DFT results

Task: estimate the r²SCAN result for a disordered solid solution of Be<sub>0.5</sub>Mn<sub>0.5</sub>Se (F-43m).
Answer: density 4.41 g/cm³